DFT results

SevenNet-0 (machine-learned potential) predicts that GaB2N2P (space group I-4m2) (-1.5% (110) biaxial strain) (remark: doubtful: it relaxed to a cell whose proportions differ from the given one's by over 8%) has a volume of 9 A^3/atom.
r²SCAN gives ordered Na0.5Li0.5NbSe2 (space group P-3m1) an orientationally averaged effective hole mass (harmonic average) of 0.676 m_e, a G_VRH of 47.66 GPa, an isotropic Young's modulus in the Voigt–Reuss–Hill (VRH) scheme of 116.8 GPa, a c11 of 150.9 GPa and a c12 of 43.16 GPa.
r2SCAN+rVV10 gives Ca6AsP2Br3 (space group C2/m) an energy separation ΔE to the next valence band of 0.00 eV.
r²SCAN gives MgAu5 (space group C2/m) a N(E_F) including spin-orbit coupling of 0.29 per eV per atom.
r2SCAN+rVV10 predicts that C15H18N2O (space group P-1) has an EFG tensor eigenvalue V_zz for O of 17.1 ×10²¹ V/m², a η_Q(O) of 0.74, a magnitude of the O quadrupole coupling constant of 10.6 MHz and a highest nuclear quadrupole resonance frequency of oxygen of 2.92 MHz.
r2SCAN with HSE06 band edges predicts that terbium at the strontium position in Sr3(BO3)P (space group P6_3/mmc) (site 2b, x/a = 0, y/b = 0, z/c = 0.25) (remark: further charges may be stable) has a N_unpaired (excluding 4f, q = +1) of 0.00 and a N_unpaired (excluding 4f, q = 0) of 1.
HSE06 predicts that Sc6YGaN8 (space group C2) has a calculated band-gap energy of 1.3 eV.
r2SCAN+rVV10 predicts that NH4B6PO10(OH)4·H2O (space group P-1) has a stiffness matrix element C44 of 26.9 GPa, a stiffness matrix element C55 of 22.5 GPa, a stiffness matrix element C66 of 18.4 GPa, a stiffness matrix element C14 of -8.5 GPa, a stiffness matrix element C15 of 10.3 GPa and a stiffness matrix element C16 of -10.7 GPa.